Calculated properties

SrAlH5 (Pbcm) by r2SCAN meta-GGA → electron density of states mass 0.84 m_e, effective density of conduction states at 300 K 1.9e+19 per cm³, distance to the next conduction band 0.52 eV, hole mass 0.65 m_e, hole density of states mass 0.68 m_e, effective density of valence states at 300 K 1.4e+19 per cm³
Sc2ZnAl (P4/mmm), under biaxial strain of +2% in the (110) plane by r²SCAN+D3(BJ) → volume 19.1 Å³/atom
GaPO3S (P1), at 300 K by r2SCAN meta-GGA → median speed (heat carriers) 2.9 km/s
germanium selenide (R-3m), positive charge carriers (holes) by r²SCAN + SOC (remark: The undoped crystal's own electrons and holes change the coefficient by 10 μV/K or more up to 10¹⁹ per cm³ at 300 K, up to 10²⁰ at 600 K and up to 10²⁰ at 900 K, and the second set's often at heavier doping and lower temperature too. Those values, of which some even have their sign reversed, hang on the gap, and on giving electrons and holes the same relaxation time. r2SCAN usually makes a gap too narrow. HSE06 gives these bands a gap of 0.23 eV) → Seebeck coefficient at 600 K (doping 1e+18 per cm³) -87 μV/K, Seebeck coefficient at 600 K (doping 1e+19 per cm³) -34 μV/K, Seebeck coefficient at 600 K (doping 1e+20 per cm³) 132 μV/K
Sr3MoO6 (R-3), neutral oxygen vacancy (site 1 of 2), 40 atoms/cell by HSE06 hybrid DFT → theoretical widest gap near the Fermi level 2.348 eV, theoretical gap between filled and empty levels 1.488 eV, net spin moment of the cell 2 μB
K2C2O4·H2O (C2/c) by HSE06 hybrid DFT → theoretical least direct gap 5.36 eV
CrOF (Pmmn) by r²SCAN+U+rVV10 → Neel temperature 105 K, mean field temperature 158 K, Curie Weiss temperature 151 K, magnon bandwidth 44 meV, fastest magnon speed 1.7 km/s, slowest magnon speed 0.50 km/s
Si2SeS3 (Cm), (40-1) surface, ending in S over Se, from the bulk band edges by r²SCAN+rVV10 → surface ionization energy 6.22 eV